{"formula": "GaZn2Mg6", "sg": "Immm", "xc": "DFT-r2SCAN", "elastic constant (C11) [GPa]": 80.5, "elastic constant (C12) [GPa]": 26.8, "elastic constant (C13) [GPa]": 40.0, "elastic constant (C22) [GPa]": 88.1, "elastic constant (C23) [GPa]": 35.6, "elastic constant (C33) [GPa]": 65.1}
{"formula": "NbLi5O5", "sg": "C2/c", "case": "at 300 K", "xc": "DFT-r2SCAN", "frequency below which heat is carried in 100 nm grains (50%) [cm-1]": 88, "frequency below which heat is carried in 100 nm grains (90%) [cm-1]": 270}
{"formula": "AcCeN2I", "sg": "P2_1/m", "xc": "r2SCAN+rVV10", "formation energy [eV/atom]": -1.74}
{"formula": "Sr2LaPd9", "sg": "P63/mmc", "xc": "DFT-r2SCAN", "mean Bader charge (Sr) [e]": 1.33, "mean Bader charge (La) [e]": 1.69, "mean Bader charge (Pd) [e]": -0.48}
{"formula": "Ag7O11N", "sg": "Fmm2", "xc": "DFT-r2SCAN", "resistivity times mean free path along worst axis [×10⁻¹⁶ Ω m²]": 30.6}
{"formula": "Zn8Au5Rh", "sg": "I-4", "xc": "DFT-r2SCAN", "field gradient Vzz (Rh) [×10²¹ V/m²]": 0.71, "field gradient's asymmetry (Rh)": 0.00}
{"formula": "amorphous Ta92Zr8 oxide", "xc": "r2SCAN+rVV10", "remark": "a learned potential made the glass", "density [g/cm³]": 7.44}
{"formula": "Ca2Ge(100)/Ca4Bi2O(001)", "xc": "r2SCAN+rVV10 with HSE06 band edges", "valence offset (film less substrate) [eV]": -0.524, "conduction offset (film less substrate) [eV]": -0.753}
{"formula": "cadmium germanium nitride (CdGeN2)", "sg": "Pna2_1", "case": "interstitial germanium", "xc": "DFT-HSE06", "remark": "further charges may be stable", "transition level above valence band (+2/+1) [eV]": 2.20, "transition level below conduction band (+2/+1) [eV]": 0.07}
{"formula": "ordered scheelite-type bismuth iron molybdate", "xc": "r2SCAN+U", "mean Bader charge (Bi) [e]": 2.07, "mean Bader charge (Fe) [e]": 1.88, "mean Bader charge (Mo) [e]": 2.78, "mean Bader charge (O) [e]": -1.14}
{"formula": "OsHf3(112) slab", "sg": "I-42m", "xc": "DFT-r2SCAN", "surface energy [J/m2]": 1.97}
{"formula": "EuPdSbO6", "sg": "P-31c", "xc": "DFT-r2SCAN", "electron mass (in the ab plane) [m_e]": 21, "electron mass (along c) [m_e]": 16}
{"formula": "CuLi6B4O10", "sg": "P1", "xc": "DFT-r2SCAN", "site moments (Cu) [μB]": 0.68}
{"formula": "Ta3Ru2Pt", "sg": "Cmmm", "xc": "DFT-r2SCAN", "mean interband ε2 from 800 to 2500 nm": 43}
{"formula": "AlMg4Sc5", "sg": "P4/mmm", "xc": "DFT-r2SCAN", "permittivity at 633 nm (ε1)": -3.5, "permittivity at 633 nm (ε2)": 19}
{"formula": "RhGaMgO4", "sg": "P4_122", "xc": "DFT-r2SCAN", "electrons per atom (filled shells, Ga 4s)": 0.5, "band centre from the valence band top (filled shells, Ga 4s) [eV]": -6.76, "electrons per atom (filled shells, Ga 4p)": 0.7, "band centre from the valence band top (filled shells, Ga 4p) [eV]": -5.39, "electrons per atom (filled shells, Rh 4d)": 7.3, "band centre from the valence band top (filled shells, Rh 4d) [eV]": -2.06}
{"formula": "AuMn3N(111) slab", "sg": "Pm-3m", "case": "terminated by Mn3Au over N", "xc": "DFT-r2SCAN", "work function [eV]": 4.49}
{"formula": "ordered HgGeSe0.5S0.5", "sg": "P2_1/m", "xc": "DFT-HSE06", "remark": "doubtful: it includes the strain energy of another functional's geometry", "energy relative to the Pmm2 order [meV/atom]": -2.028}
{"formula": "Ni2FeTi3P6O24", "sg": "R3", "xc": "r2SCAN+U", "density [g/cm³]": 3.41, "energy above competing phases [meV/atom]": 29}
{"formula": "indium nitride (InN)", "xc": "DFT-r2SCAN", "compliances at 0 K (S11 + S12) [1/TPa]": 3.88, "compliances at 0 K (S13) [1/TPa]": -1.53, "compliances at 0 K (S33) [1/TPa]": 5.67}
{"formula": "ordered In0.75Ga0.25P", "sg": "P-43m", "case": "P 2p core level, reference: CoP, in space group 62", "xc": "DFT-r2SCAN", "binding energy from the valence band top [eV]": 127.68, "binding energy shift [eV]": -1.82, "initial state part of the shift [eV]": -2.15, "screening part of the shift [eV]": 0.33}
{"formula": "CdMg5Te6", "sg": "Pm", "xc": "MACE-MPA-0 (machine-learned potential)", "highest zone-centre vibration of the computed cell [cm⁻¹]": 251.1, "energy of mixing from MgTe and CdTe in the R3m structure [meV/atom]": 2.585}
{"formula": "LiF(110) with an Ir(111) overlayer", "xc": "r2SCAN+rVV10 with HSE06 band edges", "electron barrier [eV]": 6.91}
{"formula": "TiZr2N(011) slab", "sg": "Immm", "case": "terminated by Zr over N and, on the other side, terminated by Ti over Zr", "xc": "DFT-r2SCAN", "mean surface energy [J/m²]": 2.19, "mean tensile surface stress averaged over directions [N/m]": 1.6}
{"formula": "Y2CSb", "sg": "P6_3/mmc", "xc": "DFT-r2SCAN", "nearest neighbours (Y–C) [Å]": 2.52, "nearest neighbours (Y–Sb) [Å]": 3.22}
{"formula": "ScAgTe2", "sg": "P-3m1", "xc": "HSE06+SOC", "undoped carriers of each sign (300 K) [per cm³]": 5e+14, "undoped carriers of each sign (600 K) [per cm³]": 2.3e+17, "undoped carriers of each sign (900 K) [per cm³]": 2.5e+18}
{"formula": "PbIn2CaCl6", "sg": "R3", "xc": "DFT-PBEsol", "volume [Å³/atom]": 30.9}
{"formula": "WNiZn2O6", "sg": "P2_1/c", "xc": "r2SCAN+U", "nearest neighbours (W–O) [Å]": 1.90, "nearest neighbours (Zn–O) [Å]": 1.99, "nearest neighbours (Ni–O) [Å]": 2.00}
{"formula": "calcium scandate (CaSc2O4)", "sg": "Fd-3m", "case": "interstitial oxygen", "xc": "r2SCAN with HSE06 band edges", "remark": "further charges may be stable", "unpaired electrons (charge +1)": 1, "unpaired electrons (charge 0)": 0.00, "unpaired electrons (charge -2)": 0.00}
{"formula": "PdHf2Sb3(100) slab", "sg": "P-4m2", "case": "terminated by a half-occupied layer of HfSb2 over HfPdSb", "xc": "DFT-r2SCAN", "work function [eV]": 4.50}
{"formula": "CIPSe (CuInP2Se6)", "sg": "P-31c", "xc": "r2SCAN+rVV10", "theoretical layer band gap [eV]": 0.93, "theoretical layer least direct gap [eV]": 0.94}
{"formula": "HgGeS", "sg": "P2_1/m", "xc": "DFT-HSE06", "volume [Å³/atom]": 26.9}